Simulation summary

At the r2SCAN+rVV10 level, Bi2Se3(0001) on an AlF3(01-12) substrate shows an ideal work of separation (W_sep) of 0.192 J m⁻², a minimum distance across the interface d_min of 2.98 Å and a potential step due to the interface dipole of -0.128 eV.
According to r2SCAN with HSE06 band edges, N on O's site in calcium ferrite-type MgAl2O4 in Pnma (site 4c at 0.3 0.25 0.83) has a ZPL of the conduction-band-to-defect transition (initial charge state 0) of 4.99 eV, a lattice relaxation energy for electron capture by the 0 charge state of 1.60 eV, a mean phonon energy Eph for capture of an electron by the 0 charge state of 78 meV, a lower-bound Huang-Rhys factor for capture of an electron by the defect with charge 0 of 20.5 and a PL peak position for radiative electron capture by the 0 charge state of 3.39 eV.
Measurements on Hg3ZrS2Cl6 (monoclinic) find a density of 5.13 g/cm³ (X-ray density). At the r2SCAN+rVV10 level, Hg3ZrS2Cl6 in P21/c shows an energy above the hull (EAH) of 0.0 meV/atom, a cohesive energy of 3.11 eV/atom, a ρ of 5.18 g cm⁻³ and a ΔEf with SOC of -1.260 eV/atom.
At the DFT (r2SCAN) level, trigonal Ti4Ge2CN in P-3m1 shows a bare intraband plasma frequency ħω_p of 4.80 eV, a lowest of the three principal unscreened plasma energies of 3.47 eV, a ħω of the lowest plasmon of 17.05 eV, an αs (opaque sample) of 44 %, a visible light transmission (VLT) through a 10 nm film of 25 % and a width of the energy range where the principal components of Re ε differ in sign of 0.00 eV.
According to hybrid DFT (HSE06), C16H12CoN2O6 in P21/c has a calculated monolayer bandgap Eg of 3.96 eV.
According to r2SCAN+rVV10, the orthorhombic YAsTe (101) surface in Pnma (outermost layer YTe, subsurface Te, from the bulk band edges) has a surface ionization potential of 4.23 eV.
At the DFT (r2SCAN) level, Pd14PtAg in Amm2 shows a μ_0M_s of 0.28 T and a spin polarization at EF of -61 %.
According to MACE-MPA-0+D3(BJ) (machine-learned potential), rhombohedral Ba3NiO4 in R-3c (uniaxially strained by +2.4% along [11-20]) has a lowest zone-centre optic mode frequency (negative when imaginary) of 52.31 cm^-1.